Computed values

We ran r²SCAN on Ca6AgAu (I4/mmm) and found that its electrons per atom (filled shells, Ag 4d) is 9.9, its band centre from the Fermi level (filled shells, Ag 4d) is -5.09 eV, its electrons per atom (filled shells, Au 5d) is 9.9 and its band centre from the Fermi level (filled shells, Au 5d) is -4.60 eV. We ran r2SCAN+rVV10 on KPbSnCl5 (C2/c) and found that its electrons per atom (filled shells, K 3p) is 6.0, its band centre from the valence band top (filled shells, K 3p) is -12.34 eV, its electrons per atom (filled shells, Pb 6s) is 2.0, its band centre from the valence band top (filled shells, Pb 6s) is -6.40 eV, its electrons per atom (filled shells, Pb 6p) is 1.3 and its electrons per atom (filled shells, Sn 5s) is 1.9. When Rb2Rh2US6 (C2/m) is calculated with r²SCAN, the electrons per atom (filled shells, Rb 4p) is 6.0, the band centre from the valence band top (filled shells, Rb 4p) is -12.16 eV, the electrons per atom (filled shells, Rh 4d) is 7.8, the band centre from the valence band top (filled shells, Rh 4d) is -3.08 eV, the electrons per atom (filled shells, U 6d) is 2.4 and the electrons per atom (filled shells, U 5f) is 3.0. We ran r2SCAN+rVV10 on Sr2GaBi5 (I4mm) and found that its electrons per atom (filled shells, Ga 4s) is 1.7, its band centre from the Fermi level (filled shells, Ga 4s) is -5.14 eV, its electrons per atom (filled shells, Ga 4p) is 1.9, its electrons per atom (filled shells, Bi 6s) is 1.9, its band centre from the Fermi level (filled shells, Bi 6s) is -10.81 eV and its electrons per atom (filled shells, Bi 6p) is 3.5. We ran r²SCAN on ScZrPd2Zn2 (P-3m1) and found that its electrons per atom (filled shells, Sc 3d) is 2.0, its band centre from the Fermi level (filled shells, Sc 3d) is -1.89 eV, its electrons per atom (filled shells, Zr 4d) is 3.3, its band centre from the Fermi level (filled shells, Zr 4d) is -2.10 eV, its electrons per atom (filled shells, Pd 4d) is 9.4 and its band centre from the Fermi level (filled shells, Pd 4d) is -3.42 eV. When C12H8F2N2 (P2_1/c) is calculated with r2SCAN+rVV10, the electrons per atom (filled shells, C 2p) is 2.7, the band centre from the valence band top (filled shells, C 2p) is -5.05 eV, the electrons per atom (filled shells, H 1s) is 0.7, the band centre from the valence band top (filled shells, H 1s) is -6.09 eV, the electrons per atom (filled shells, N 2p) is 3.2 and the band centre from the valence band top (filled shells, N 2p) is -4.12 eV. We ran r²SCAN on Ca2Pd5SnGe2 (P4/mbm) and found that its electrons per atom (filled shells, Ge 4s) is 1.5, its band centre from the Fermi level (filled shells, Ge 4s) is -9.36 eV, its electrons per atom (filled shells, Ge 4p) is 3.1 and its band centre from the Fermi level (filled shells, Ge 4p) is -3.67 eV. When Cu8O8(NO3) (Fmm2) is calculated with r²SCAN, the electrons per atom (filled shells, Cu 3d) is 9.2, the band centre from the Fermi level (filled shells, Cu 3d) is -2.93 eV, the electrons per atom (filled shells, N 2p) is 1.8, the band centre from the Fermi level (filled shells, N 2p) is -10.19 eV, the electrons per atom (filled shells, O 2p) is 4.9 and the band centre from the Fermi level (filled shells, O 2p) is -4.53 eV. When HfTiRh2 (P4/mmm) is calculated with r²SCAN, the electrons per atom (filled shells, Hf 5d) is 2.9, the band centre from the Fermi level (filled shells, Hf 5d) is -2.66 eV, the electrons per atom (filled shells, Ti 3d) is 2.7, the band centre from the Fermi level (filled shells, Ti 3d) is -2.85 eV, the electrons per atom (filled shells, Rh 4d) is 8.3 and the band centre from the Fermi level (filled shells, Rh 4d) is -3.34 eV. When Ca2ScPt2 (C2/c) is calculated with r²SCAN, the electrons per atom (filled shells, Sc 3d) is 1.8, the band centre from the Fermi level (filled shells, Sc 3d) is -2.38 eV, the electrons per atom (filled shells, Pt 5d) is 9.3 and the band centre from the Fermi level (filled shells, Pt 5d) is -3.48 eV. When Sn5GeTe7 (C2/m) is calculated with r2SCAN+rVV10, the electrons per atom (filled shells, Te 5s) is 1.8, the band centre from the Fermi level (filled shells, Te 5s) is -11.28 eV, the electrons per atom (filled shells, Te 5p) is 4.2 and the band centre from the Fermi level (filled shells, Te 5p) is -2.79 eV. We ran r2SCAN+rVV10 on CuSbAsTe (R-3m) and found that its electrons per atom (filled shells, Te 5p) is 4.5 and its band centre from the Fermi level (filled shells, Te 5p) is -3.19 eV. We ran r²SCAN on La2RhGa10 (I4/mmm) and found that its electrons per atom (filled shells, Ga 4s) is 1.0, its band centre from the Fermi level (filled shells, Ga 4s) is -6.81 eV, its electrons per atom (filled shells, Ga 4p) is 2.0 and its band centre from the Fermi level (filled shells, Ga 4p) is -3.59 eV. When Ba3Pt2In9 (Immm) is calculated with r²SCAN, the electrons per atom (filled shells, In 5p) is 2.3 and the band centre from the Fermi level (filled shells, In 5p) is -2.78 eV. When TiPdZn2 (F-43m) is calculated with r²SCAN, the electrons per atom (filled shells, Ti 3d) is 3.2, the band centre from the Fermi level (filled shells, Ti 3d) is -1.67 eV, the electrons per atom (filled shells, Pd 4d) is 9.3, the band centre from the Fermi level (filled shells, Pd 4d) is -3.66 eV, the electrons per atom (filled shells, Zn 3d) is 10 and the band centre from the Fermi level (filled shells, Zn 3d) is -7.43 eV. We ran r²SCAN on La2NiIr3 (R-3m) and found that its electrons per atom (filled shells, La 5d) is 2.3, its band centre from the Fermi level (filled shells, La 5d) is -3.13 eV, its electrons per atom (filled shells, La 4f) is 0.3, its band centre from the Fermi level (filled shells, La 4f) is -2.11 eV, its electrons per atom (filled shells, Ni 3d) is 8.8 and its band centre from the Fermi level (filled shells, Ni 3d) is -1.83 eV. We ran r2SCAN+rVV10 on RbAuHfTe3 (P2_1/m) and found that its electrons per atom (filled shells, Rb 4p) is 6.0, its band centre from the valence band top (filled shells, Rb 4p) is -12.01 eV, its electrons per atom (filled shells, Au 5d) is 9.7, its band centre from the valence band top (filled shells, Au 5d) is -4.71 eV, its electrons per atom (filled shells, Hf 5d) is 2.8 and its electrons per atom (filled shells, Te 5s) is 1.8. We ran r²SCAN on ZrZn16 (Cmcm) and found that its electrons per atom (filled shells, Zr 4d) is 4.3, its band centre from the Fermi level (filled shells, Zr 4d) is -2.03 eV, its electrons per atom (filled shells, Zn 3d) is 10 and its band centre from the Fermi level (filled shells, Zn 3d) is -7.79 eV. When P2Se (C2/m) is calculated with r2SCAN+rVV10, the electrons per atom (filled shells, P 3p) is 3.2, the electrons per atom (filled shells, Se 4p) is 4.2 and the band centre from the valence band top (filled shells, Se 4p) is -3.76 eV. When C4H4N2O3 (P21/c) is calculated with r2SCAN+rVV10, the electrons per atom (filled shells, C 2p) is 2.2, the band centre from the valence band top (filled shells, C 2p) is -5.82 eV, the electrons per atom (filled shells, H 1s) is 0.6, the band centre from the valence band top (filled shells, H 1s) is -6.17 eV, the electrons per atom (filled shells, O 2p) is 4.6 and the band centre from the valence band top (filled shells, O 2p) is -2.91 eV. We ran r²SCAN on CePtZn (Pnma) and found that its electrons per atom (filled shells, Ce 5d) is 2.4, its band centre from the Fermi level (filled shells, Ce 5d) is -2.67 eV, its electrons per atom (filled shells, Ce 4f) is 1.2, its band centre from the Fermi level (filled shells, Ce 4f) is -0.30 eV, its electrons per atom (filled shells, Pt 5d) is 9.0 and its band centre from the Fermi level (filled shells, Pt 5d) is -3.49 eV. We ran r²SCAN on La8Co4Au (C2/m) and found that its electrons per atom (filled shells, Au 5d) is 9.5 and its band centre from the Fermi level (filled shells, Au 5d) is -5.24 eV. When MnSi(BO3)2 (R-3) is calculated with r2SCAN+U, the electrons per atom (filled shells, O 2p) is 5.0 and the band centre from the valence band top (filled shells, O 2p) is -4.18 eV. We ran r²SCAN on Cm2Sn2O7 (Fd-3m) and found that its electrons per atom (filled shells, Cm 6d) is 1.1, its band centre from the valence band top (filled shells, Cm 6d) is -3.43 eV, its electrons per atom (filled shells, Cm 5f) is 7.1, its band centre from the valence band top (filled shells, Cm 5f) is -1.20 eV, its electrons per atom (filled shells, Sn 5s) is 0.6 and its band centre from the valence band top (filled shells, Sn 5s) is -6.97 eV.